Computed values

Within HSE, PbAuF3 in I4/mmm is found to have a calculated energy band gap of 2.5 eV.
Lu5Ge3 in P6_3/mcm was studied in r²SCAN, where its crystallographic density Dx equals 9.96 g/cc, its energy above the convex hull of competing phases equals -65 meV atom⁻¹, its cohesive energy per atom equals 5.03 eV/atom and its DOS at EF equals 0.43 per eV per atom.
ScCuAuZn in P4/nmm was studied in r²SCAN, where its E_f equals -0.4 eV/atom.
Within GGA-PBE, ZrRe2Si2 in I4/mmm is found to have a magnetic moment per atom of 0.0 μB/atom.
ZnGa2AsP2H3Se in Cmc2_1 was studied in r²SCAN, where its high-frequency dielectric constant ε∞ (r2SCAN) equals 6.65.
LaOs2Si2 in I4/mmm was studied in GGA-PBEsol, where its density of states within about 0.2 eV of the Fermi energy equals 0.509 states/eV per atom, its G_VRH equals 83.73 GPa, its VRH Young's modulus equals 212.2 GPa, its stiffness matrix element C11 equals 266.8 GPa, its stiffness matrix element C12 equals 104.7 GPa and its stiffness matrix element C13 equals 106.3 GPa.
Ba2ScBiO6 in P4/mmm was studied in GGA-PBE, where its min. optical phonon freq. at Γ (imag. as negative) equals 75.85 cm^-1.
Cd2P2Se6 in P-31m was studied in r²SCAN, where its conduction-band density of states effective mass equals 0.23 m_0, its m*e along the lightest axis equals 0.16 m_0, its electron effective mass in the heaviest direction equals 0.49 m_0, its energy of the next band above the CBM at the same k-point, relative to the CBM equals 1.07 eV, its hole DOS mass equals 1.13 m_0 and its mh* along the lightest direction equals 0.52 m_0.